Simulation summary

Task: estimate the HSE result for La4O4Se2S(100) surface (Amm2, No. 38) (terminated by half a plane of LaO over Se, from the bulk band edges).
Answer: surface electron affinity χ 2.59 eV

Task: estimate the r²SCAN result for the (001) face of Lu2O2(O2) (C2/m, No. 12) (terminated by O over Lu, from the bulk band edges).
Answer: surface electron affinity χ 1.54 eV

Task: estimate the HSE result for spinel CoRh2S4(110) surface (terminated by CoRhS2 over S, from the bulk band edges).
Answer: surface electron affinity χ 4.83 eV

Task: estimate the HSE result for Ba2Cu2O5(100) surface (Pna21, No. 33) (terminated by O (out of BaO) over Cu, Ba (out of BaO) and O, from the bulk band edges).
Answer: surface electron affinity χ 3.20 eV

Q: What does r²SCAN give for SnF4(100) surface (I41/amd, No. 141) (terminated by F over SnF2, from the bulk band edges)?
A: The surface electron affinity χ is 7.31 eV.

Task: estimate the HSE result for BaCa2P2(0001) surface (P-3m1, No. 164) (terminated by Ca over P, from the bulk band edges).
Answer: surface electron affinity χ 1.15 eV

Q: What does r²SCAN give for the (10-1) surface of LiMo2SbO8 (C2/c) (ending in 2 O over O, from the bulk band edges)?
A: The surface electron affinity χ is 5.39 eV.

Q: What does HSE give for NdMnPO(102) surface (P4/nmm, No. 129) (terminated by MnO over P, from the bulk band edges) (remark: 4f levels left out)?
A: The surface electron affinity χ is 2.57 eV.

Q: What does r²SCAN give for La3SbO7(110) surface (Cmcm, No. 63) (terminated by half a plane of O over O, from the bulk band edges)?
A: The surface electron affinity χ is 1.99 eV.

Q: What does r2SCAN+rVV10 give for the (20-1) surface of Si2Se3S (Cm) (ending in Se over Se and 2 Si, from the bulk band edges)?
A: The surface electron affinity χ is 3.59 eV.

Task: estimate the r²SCAN result for the (110) surface of Sr2OsH6 (Fm-3m) (ending in 2 H over Sr2OsH2, from the bulk band edges).
Answer: surface electron affinity χ 1.57 eV

Task: estimate the HSE result for the (20-1) surface of Bi2O2(SO4) (C2/c) (ending in O over 2 O, from the bulk band edges).
Answer: surface electron affinity χ 3.18 eV